Computed values

Formula; Symmetry; Functional; Result
rhombohedral LuBr3; R-3c, No. 167; r2SCAN; "volume of the conventional unit cell (hexagonal axes) 764.6 Å³; number of formula units Z 6"
trigonal V3Ta2HfC3; P3m1, No. 156; r2SCAN+SOC; "volume of the conventional unit cell 114.1 Å³; number of atoms in the cell 9"
trigonal Al2YSi2; P-3m1, No. 164; PBEsol; volume of the conventional unit cell (Z = 1) 97.97 Å³
orthorhombic SnOs2Sc4Ba; Cmcm, No. 63; r2SCAN+rVV10; "volume of the conventional unit cell (32 atoms) 754.6 Å³; volume per atom 23.58 Å³"